First-principles data

Q: What does PET-MAD-S 1.6+D3(BJ) (machine-learned potential) give for WAlO4 (C2/m) (+4.5% shear strain between [100] and [010])?
A: The frequency of the lowest Γ-point optical mode (negative values denote imaginary frequencies) is 158.7 1/cm.

Q: What does r²SCAN give for ScCu4Zn2 (I4/mmm)?
A: The scandium electric field gradient (Vzz) is -1.10 ×10²¹ V/m², the asymmetry parameter η of the Sc EFG tensor is 0.00, the magnitude of e²qQ/h at the Sc site is 5.86 MHz, the highest zero-field quadrupole resonance frequency of the Sc nuclei is 1.26 MHz, the copper electric field gradient (Vzz) is 1.62 ×10²¹ V/m² and the asymmetry parameter η of the Cu EFG tensor is 0.37.

Task: estimate the r²SCAN result for CuPS3 (P42/mnm).
Answer: elastic stiffness constant C11 38.3 GPa, elastic stiffness constant C12 16.6 GPa, elastic stiffness constant C13 30.3 GPa, elastic stiffness constant C33 91.8 GPa, elastic stiffness constant C44 16.0 GPa and elastic stiffness constant C66 19.6 GPa

Q: What does HSE06 give for Ag3Sc3ZrS8 (R-3m)?
A: The calculated E_gap is 2.2 eV.